{"formula": "LiAgAl2Se3Te", "sg": "P1", "xc": "HSE06", "remark": "doubtful: it includes the strain energy of another functional's geometry", "energy of mixing from Li2Al2Se3Te and Ag2Al2Se3Te in the C2 structure [meV/atom]": -2.469}